tungsten molybdenum carbide (WMoC) (I41md, #109)
functional: DFT-PBEsol
lowest optical phonon frequency at Γ (imaginary shown as negative): 128.8 cm-1
phonon-limited in-plane resistivity ρab at 300 K: 19.94 μΩ cm
ρph(300 K) along c: 24.09 μΩ cm
λe-ph: 0.462
electron mean free path at 300 K: 5.923 nm